Simulation summary

compound & symmetry & functional & result \\
\hline
NaMnIO6 & P312 & r2SCAN+U & cell volume (Z = 1) 112.0 Å³ \\
In$_{4}$GaAs$_{3}$N$_{8}$ & P3m1, #156 & PET-OMAD-S (machine-learned potential) & unit cell volume (Z = 1) 231.3 Å³ \\
AlSbO$_{3}$ & R$\bar{3}$, #148 & optB86b-vdW & cell volume (hexagonal axes) 424.2 Å³; number of formula units Z 6 \\
HfTaMoRu intermetallic & P4mm, #99 & SevenNet-l3i5 (machine-learned potential) & conventional cell volume 68.27 Å³; number of atoms in the cell 4; volume per atom 17.07 Å³ \\
AgHgSI & P212121 & DFT-r2SCAN & cell volume V (16 atoms) 480.9 Å³; volume per atom 30.05 Å³ \\
ruthenium nickel palladium phosphide (Ru$_{4}$NiPd$_{3}$P$_{4}$) & P$\bar{4}$3m, #215 & SevenNet-0 (machine-learned potential) & conventional cell volume 173.4 Å³; number of atoms in the cell 12 \\
potassium calcium chloride (K$_{2}$CaCl$_{4}$) & I4/mmm, #139 & MS-B86bl & cell volume V (14 atoms) 489.1 Å³ \\
Ba$_{2}$ZnTeO$_{6}$ & Fm$\bar{3}$m, #225 & DFT-r2SCAN & conventional cell volume (40 atoms) 540.7 Å³; volume per atom 13.52 Å³ \\
Pt$_{5}$PdGe$_{2}$Si & Amm2, #38 & rev-vdW-DF2 & volume of the unit cell (18 atoms) 276.6 Å³ \\
Rb2Pt2Sn & Immm & DFT-PBE & unit cell volume (10 atoms) 297.6 Å³ \\
Ag$_{2}$NiSn intermetallic & Pmn2$_{1}$, #31 & DFT-PBEsol & volume of the conventional unit cell 129.0 Å³; number of formula units Z 2 \\
strontium nickel phosphide (Sr$_{3}$NiP$_{2}$) & Pnma, #62 & r2SCAN+rVV10 & cell volume V 594.2 Å³; number of atoms in the cell 24; volume per atom 24.76 Å³ \\
Hg$_{2}$Zn$_{4}$S$_{5}$Se & R3m, #160 & PET-OMat-S (machine-learned potential) & unit-cell volume (hexagonal axes, 36 atoms) 824.2 Å³ \\
CdHgBr$_{2}$I$_{2}$ & Pmm2, #25 & PBE+D3(BJ)+SOC & cell volume V 215.2 Å³; number of formula units Z 1 \\
rock-salt AlN & - & DFT-PBE & cell volume V (Z = 4) 67.44 Å³ \\
BaPdAgSnGe & Imm2, #44 & optB86b-vdW & cell volume V (10 atoms) 238.1 Å³; volume per atom 23.81 Å³ \\